First-principles data

Within r2SCAN+rVV10, BaS (barium sulfide) (space group Pm-3m, No. 221) is found to have a net moment of 0.00 μB/formula unit.
Cs3BiSe4 (space group P2_1/c, No. 14) was studied in r2SCAN+rVV10, where its magnetic moment equals 0.00 μB per formula unit.
Within r2SCAN, Ca5YMg4 (space group Pmmm, No. 47) is found to have a net magnetic moment of 0.00 μB per formula unit.
SrVNiAs2 (space group I-4m2, No. 119) was studied in PBEsol+U (remark: other calculations of this phase find no net moment), where its net moment equals 1.02 μB/formula unit.
Within PBEsol, Hf4AuC2N (space group R-3m, No. 166) is found to have a net moment per formula unit of 0.00 μB.
Within LDA, Heusler TiCo2Si is found to have a magnetic moment per formula unit of 1.77 μB.
Within r2SCAN+U, Li2MnSc2O5 (space group C2/m, No. 12) is found to have a total magnetic moment of 0.00 μB per formula unit.
PaPt2In (space group Pnma) was studied in r2SCAN, where its total spin moment equals 0.00 μB/formula unit.
Within PBEsol, NaKCoF4 (space group I4mm, No. 107) (remark: another spin order may be lower) is found to have a total magnetization of 3.00 μB per formula unit.
Within r2SCAN+rVV10, ReTeS (space group F-43m, No. 216) is found to have a total magnetic moment of 0.00 μB per formula unit.
Within r2SCAN, NiPd5Au4 (space group P4/mmm, No. 123) is found to have a total magnetization of 0.00 μB per formula unit.
Within r2SCAN+rVV10, Ca2ZnBr6 (space group Cm, No. 8) is found to have a magnetic moment of 0.00 μB/formula unit.